{"compound": "HgGaAlSe2S2", "space_group": "C2, No. 5", "method": "r²SCAN+rVV10", "energy separation between the two highest valence bands [eV]": 0.05}
{"compound": "NaCuTe", "space_group": "P4/nmm", "method": "r2SCAN", "energy separation between the two highest valence bands [eV]": 0.00}
{"compound": "Na2YScO4", "space_group": "P2/m, No. 10", "method": "r2SCAN", "energy separation between the two highest valence bands [eV]": 0.00}
{"compound": "Li4Sc3AlSe8", "space_group": "R-3m", "method": "r2SCAN", "energy separation between the two highest valence bands [eV]": 0.00}